Computed values

At the DFT (r2SCAN) level, monoclinic Co₃(C₄O₄)₂(OH)₂ (C2/m) shows an other spins edge below the valence band top of 0.31 eV and an other spins edge above the conduction band bottom of 1.13 eV.

According to PET-OMat-S (machine-learned potential), rhombohedral In₄BAs₅ (R3m) (on the lattice of In4BSb5) has a lowest optical phonon at the zone centre (negative if imaginary) of -47.56 cm⁻¹.

According to hybrid DFT (HSE06), S substituting for O in delafossite CuInO2 (R-3m) (3.12% S) has a calculated widest gap near the Fermi level of 1.711 eV and a calculated gap between filled and empty levels of 1.711 eV.

According to r2SCAN+rVV10, rhombohedral ScAlCO(101̄1) with a tetragonal VNi₃(112) overlayer (remark: this method failed a lab check: work of separation) has a work of separation of 3.28 J/m².

At the r2SCAN+rVV10 level, the 119Sn Mössbauer spectrum of CsKSnS3 (C2/m) shows an isomer shift against CaSnO3 or SnO2 (Sn) of 1.29 mm/s, a quadrupole splitting (Sn) of 1.37 mm/s, a field gradient Vzz (Sn) of -14.5 ×10²¹ V/m² and a field gradient's asymmetry (Sn) of 0.93.

According to DFT (r2SCAN), hexagonal Ba₅GaAl₅ (P6̄m2) has a states at the Fermi level per eV per atom of its element (Ba 5d) of 0.45, a states at the Fermi level per eV per atom of its element (Ga 4s) of 0.006, a states at the Fermi level per eV per atom of its element (Ga 4p) of 1.08 and a states at the Fermi level per eV per atom of its element (Al 3p) of 0.31.

According to r2SCAN with spin–orbit coupling, orthorhombic KYMgSe₃ (Cmcm) has a valence spin splitting of 0.00 meV, a valence spin splitting coefficient α of 0.00 eV Å, a conduction spin splitting of 0.00 meV and a conduction spin splitting coefficient α of 0.00 eV Å.

At the r2SCAN+rVV10 level, CaSn2Te3 (Immm) shows a percent change of axes for 1 percent of volume (a) of 0.34, a percent change of axes for 1 percent of volume (b) of 0.33 and a percent change of axes for 1 percent of volume (c) of 0.32.

At the DFT (r2SCAN) level, Ag3Zn2F7 (I4/mmm) shows a bulk over shear modulus of 5.02, a longitudinal sound speed of 4.21 km/s, a transverse sound speed of 1.67 km/s, a mean sound speed of 1.89 km/s, a Debye temperature of 239 K and a minimum lattice thermal conductivity of 0.75 W/(m K).

According to DFT (r2SCAN), monoclinic ZrCrZn₁₁ (C2/m) has a states at the Fermi level of 0.26 per eV per atom.

At the rVV10 level, trigonal TiMo₃S₂Se₆ (P3m1) (-4.5% biaxial strain in the (0001) plane) shows a density of states within about 0.4 eV of the Fermi level of 0.271 states/eV per atom, an energy relative to the unstrained cell of 53.81 meV/atom and a mean in-plane stress, positive in tension of -9.496 GPa.

At the PBEsol+DMFT at 600 K level, KRu4O8 (I4/m) (double counting: following, bands: pbesol, kelvin: 600) shows a magnetic ions' share of the states at the poorer edge of the gap by DMFT, taken as 0 if there is no gap or a wide band sets it of 0.00 %.